First-principles data

At the r²SCAN with HSE06 band edges level, a nitrogen-on-indium antisite defect (NIn) in InAlN<sub>2</sub> (indium aluminum nitride) (space group Pna2<sub>1</sub>, #33) (assuming phase equilibrium with the bulk decomposition products) shows an E<sub>form</sub> at the VBM (q = +2) of 4.38 eV, an E<sub>form</sub> at the VBM (q = +1) of 5.78 eV, an E<sub>form</sub> at the VBM (q = 0) of 6.78 eV, an E<sub>form</sub> at the VBM (q = -1) of 9.26 eV and an E<sub>form</sub> at the VBM (q = -2) of 12.13 eV.

According to r²SCAN+rVV10, FePd (100)/cubic ZnS (110) (remark: this method failed a lab check: work of separation) has an interface separation energy of 1.58 J m-2.